Cd2RuC6N6 in #162
functional: r²SCAN
hole mass (in the ab plane): 2.1 m_e
hole mass (along c): 1.4 m_e